First-principles data

[r2SCAN meta-GGA] Er2Mo2C3 (C2/m), (100) surface, ending in half a plane of C over Er: surface energy = 2.46 J/m²
[r2SCAN meta-GGA] Cu8TiSn3S12 (P1), (101) surface: surface energy = 0.41 J/m²
[r2SCAN meta-GGA] Fe5Si3 (P63/mcm), (10-10) surface: surface energy = 2.21 J/m²
[r2SCAN meta-GGA] kagome Fe3Sn2, (10-11) facet: surface energy = 1.06 J/m²
[r2SCAN meta-GGA] Fe13Si2 (P-1), (-111) facet: surface energy = 2.46 J/m²
[r2SCAN+rVV10] Cu2ZnSnTe3Se (Cm), (021) facet: surface energy = 0.49 J/m²
[r2SCAN+rVV10] TlSe-type InGaSe2, (321) facet, outermost layer Se, subsurface InGa: surface energy = 0.37 J/m²
[DFT (PBEsol)] TbTa2Os2 (I4/mmm), (104) facet: surface energy = 2.21 J/m²